- AuCu5 (space group P-62m): PET-OMat-S (machine-learned potential) minimum optical phonon frequency ω_min at the Γ point (imaginary modes negative) 86.01 cm^-1
- GeInTe3 (space group P-31m, No. 162): r2SCAN with spin–orbit coupling (remark: The undoped crystal's own electrons and holes change the coefficient by 10 μV/K or more up to 10¹⁸ per cm³ at 600 K and up to 10¹⁹ at 900 K, and the second set's often at heavier doping and lower temperature too. Those values, of which some even have their sign reversed, hang on the gap, and on giving electrons and holes the same relaxation time. r2SCAN usually makes a gap too narrow. HSE06 gives these bands a gap of 0.78 eV) Seebeck coefficient along a at zero doping and T = 300 K 423 μV/K, Seebeck coefficient along a at zero doping and T = 600 K 89 μV/K, Seebeck coefficient along a at zero doping and T = 900 K -51 μV/K, thermopower S (undoped, c direction, 300 K) -745 μV/K, thermopower S (undoped, c direction, 600 K) -355 μV/K, thermopower S (undoped, c direction, 900 K) -228 μV/K
- CdSn4Te5 (100) surface (space group I4, No. 79), 9.8-Å-thick slab: PBEsol surface electron affinity (EA) 4.06 eV
- GaSb (gallium antimonide) (space group Pa-3, No. 205), +1.6% (111) biaxial strain: r2SCAN D(E) averaged from about 0.4 eV below to about 0.4 eV above E_F 0.138 states/eV per atom, ΔE vs. the undeformed cell 4.427 meV atom⁻¹, average in-plane stress (σ_xx + σ_yy)/2 (tensile > 0) 1.665 GPa
- Bi2GeO5 (space group Cmc21, No. 36), Dy substituting for Bi (Dy_Bi), growth conditions giving the lowest defect formation energy: r2SCAN with HSE06 band edges (remark: further charges may be stable) formation energy E_f of the defect with charge +2 for a Fermi level at the top of the valence band -0.56 eV, formation energy E_f of the defect with charge 0 for a Fermi level at the top of the valence band 0.40 eV
- Bi6Pd2Pt (space group P-31m, No. 162): r2SCAN+rVV10 density of states at the Fermi level 0.48 per eV per atom
- AsS2Te (space group P1, No. 1), p-type transport: HSE06 with spin–orbit coupling Seebeck coefficient α for a doping density of 1e+18/cm³ at 600 K 669 μV/K, Seebeck coefficient α for a doping density of 1e+19/cm³ at 600 K 471 μV/K, Seebeck coefficient α for a doping density of 1e+20/cm³ at 600 K 274 μV/K, Seebeck coefficient α for a doping density of 1e+21/cm³ at 600 K 83 μV/K
- Cd2B2O5 (cadmium pyroborate) (space group P-1, No. 2), Cd monovacancy (V_Cd), most favourable growth environment for this defect, position 2i, (x, y, z) = (0.23, 0.35, 0.09): r2SCAN with HSE06 band edges (remark: further charges may be stable) energy of defect formation with the Fermi level at the gap centre 2.89 eV